Calculated properties

r²SCAN predicts that MoRh3Ga2 (P4/mmm, no. 123) has a unit cell volume of 82.99 Å³ and a number of atoms in the cell of 6.

PET-MAD-S 1.6 (machine-learned potential) gives Y2AsBi (P4/nmm, no. 129) a unit cell volume (8 atoms) of 257.5 Å³.